crystal & symmetry & case & functional & result \\
\hline
sodium cuprate(III) (NaCuO2) & Cmcm, No. 63 & temperature: 300 & Boltzmann equation in r2SCAN+U & mean lattice thermal conductivity at 300 K by the Boltzmann equation in r2SCAN+U 8.19 W/(m K); lattice thermal conductivity in r2SCAN+U at 300 K in the worst direction 3.64 W/(m K); ratio of the lattice thermal conductivity in r2SCAN+U at 300 K in the best direction to that in the worst 4.5; mean width of the phonons, as a share of their frequency, in r2SCAN+U at 300 K 2.7 %; share of the lattice thermal conductivity that is tunnelling between modes at 300 K by the Boltzmann equation in r2SCAN+U 5.18 % \\
NiPt2O6 & C2/c, No. 15 & temperature: 300, grain: 50 & Boltzmann equation in r2SCAN+U & mean lattice thermal conductivity at 300 K by the Boltzmann equation in r2SCAN+U 36.58 W/(m K); lattice thermal conductivity in its worst direction at 300 K by the Boltzmann equation in r2SCAN+U 31.38 W/(m K); ratio of the best direction's lattice thermal conductivity to the worst's at 300 K by the Boltzmann equation in r2SCAN+U 1.30; mean width of the phonons, as a share of their frequency, at 300 K by the Boltzmann equation in r2SCAN+U 0.20 %; share of the lattice thermal conductivity that is tunnelling between modes at 300 K by the Boltzmann equation in r2SCAN+U 1.00 %; mean lattice thermal conductivity in r2SCAN+U at 300 K in grains of 50 nm 7.8 W/(m K) \\